Calculations on ZrIBr (space group R-3m) with GGA-PBE yield an E_exfol of 0.60 meV Å⁻².

Calculations on merenskyite (palladium ditelluride) with vdW-DF-cx yield an E_exfol of 48.4 meV Å⁻², a monolayer ionization potential of 4.62 eV, a 2D magnetization M2D of a freestanding layer of 0 μB per nm², a calculated smallest direct bandgap minus fundamental bandgap of an isolated layer of 0.50 eV and a calculated band gap increase from bulk to freestanding monolayer of 0.16 eV.